{"compound": "K3PaO4", "space_group": "Cmmm", "method": "r²SCAN shifted to the HSE06 gap", "onset of direct absorption at 1 per μm [eV]": 5.24, "calculated onset above band gap [eV]": 0.45, "onset of direct absorption at 10 per μm [eV]": 5.79, "direct absorption at 589 nm [per μm]": 0.00, "efficiency of an ideal solar cell 0.5 μm thick by direct absorption [%]": 0.0}
{"compound": "vanadium molybdenum sulfide (V3MoS6)", "space_group": "P6322", "method": "r²SCAN", "quadrupole coupling size (S) [MHz]": 3.18, "highest NQR line (S) [MHz]": 1.62}
{"compound": "intermetallic Ca2Cu3AuGa4", "space_group": "P-4m2", "method": "r²SCAN", "elastic constant (C11) [GPa]": 121, "elastic constant (C12) [GPa]": 40.8, "elastic constant (C13) [GPa]": 69.9, "elastic constant (C33) [GPa]": 128, "elastic constant (C44) [GPa]": 33.0, "elastic constant (C66) [GPa]": 26.0}
{"compound": "lead lanthanum oxide (Pb4La2O7)", "space_group": "P-1", "method": "r²SCAN with independent particles and HSE06's gap", "spread of the onset of absorption between polarisations [eV]": 0.78, "electronic permittivity by independent particles": 4.71, "limiting solar efficiency of a film 500 nm thick [%]": 8.1, "absorption coefficient at 589 nm [per μm]": 0.00}